Calculated properties

Within G₀W₀@HSE06, cobalt(III) fluoride in C2/c is found to have a minimum direct quasiparticle gap within a single spin channel (G_0W_0, HSE06 starting point) of 5.65 eV, a CBM exchange splitting (G0W0, HSE06 starting point) of 0.00 eV, a G0W0 quasiparticle band gap with an HSE06 starting point of 5.63 eV and a VBM spin splitting (G0W0, HSE06 starting point) of 0.00 eV.

potassium chromium disulfide in R-3m was studied in G₀W₀@HSE06, where its minimum direct quasiparticle gap within a single spin channel (G_0W_0, HSE06 starting point) equals 3.55 eV, its CBM exchange splitting (G0W0, HSE06 starting point) equals 0.32 eV, its G0W0 quasiparticle band gap with an HSE06 starting point equals 3.32 eV and its VBM spin splitting (G0W0, HSE06 starting point) equals 0.16 eV.